Calculated properties

Formula & Space group & Case & experiment & Method & Result \\
\hline
Zr2PdGe2 & C2/m & - & - & DFT (r2SCAN) & number of electrons in occupied 4p states per Ge atom 3.0; mean energy of the filled germanium 4p states measured from the Fermi level -3.57 eV \\
AgInAlSe$_{4}$ & I-4, No. 82 & - & - & r²SCAN+rVV10 & silver 4d density of states at the Fermi energy per eV per silver atom 0.80; indium 5s density of states at the Fermi energy per eV per indium atom 0.010; indium 5p density of states at the Fermi energy per eV per indium atom 0.10; aluminum 3p density of states at the Fermi energy per eV per aluminum atom 0.045; selenium 4p density of states at the Fermi energy per eV per selenium atom 1.27 \\
Cs$_{2}$LiBiCl$_{6}$ & Fm-3m, No. 225 & - & - & DFT (r2SCAN) & V/N 30 Å³/atom \\
Sc$_{6}$Si$_{2}$SbSe$_{3}$ & C2/m, No. 12 & - & - & DFT (r2SCAN) & plasma frequency 3.06 eV; root mean square (RMS) electron velocity on the Fermi surface 5.94 ×10⁵ m/s; ρλ 32.1 ×10⁻¹⁶ Ω m²; ħω_p,min 2.71 eV; maximum Drude plasma frequency 3.37 eV; figure of merit ρλ along the optimal transport axis 27.3 ×10⁻¹⁶ Ω m² \\
Ba$_{11}$Ta$_{6}$S$_{26}$ & P1, No. 1 & - & - & r²SCAN+rVV10 shifted to the HSE06 gap & n(589 nm) at 30° from c 3.09; refractive index at 589 nm for light polarized at 38° to b 3.13; index of refraction at 33° to the a-axis for a wavelength of 589 nm 3.15 \\
Hf$_{2}$WS$_{2}$Se$_{4}$ & P3m1, No. 156 & +1.2% uniaxial strain along [1-100] & - & rev-vdW-DF2 & mean lateral strain ε$_{lat}$ -0.283 % \\
Rb$_{2}$InMoF$_{6}$ & Fm-3m, No. 225 & - & - & r²SCAN+U & E$_{f}$ -2.7 eV/atom \\
zinc diphosphide & Pna2$_{1}$, No. 33 & - & ZnP2 (tetragonal, P41212): formation enthalpy -101.7 kJ/mol (298 K) & MS-PBEl & E$_{f}$ -0.2 eV/atom \\
Bi$_{4}$SiTe$_{7}$ & P-3m1, No. 164 & - & - & r²SCAN+rVV10 & V/N 33 Å³/atom \\
Cd2SiF8 & C2/m & - & - & DFT (r2SCAN) & r2SCAN-calculated gap in the absence of spin-orbit effects 4.75 eV \\
B20 RuGe & P2$_{1}$3, No. 198 & - & - & DFT (r2SCAN) & phonon contribution to the Helmholtz free energy (T = 50 K) 36 meV atom⁻¹; phonon contribution to the Helmholtz free energy (T = 100 K) 33 meV atom⁻¹; phonon contribution to the Helmholtz free energy (T = 200 K) 18 meV atom⁻¹; phonon contribution to the Helmholtz free energy (T = 298 K) -8 meV atom⁻¹; phonon contribution to the Helmholtz free energy (T = 600 K) -129 meV atom⁻¹; phonon contribution to the Helmholtz free energy (T = 1000 K) -348 meV atom⁻¹ \\
La$_{2}$AuC$_{2}$ & C2/c, No. 15 & - & - & DFT (r2SCAN) & hyperbolic bandwidth 0.00 eV; interband ε$_{2}$ averaged over 800–2500 nm 24 \\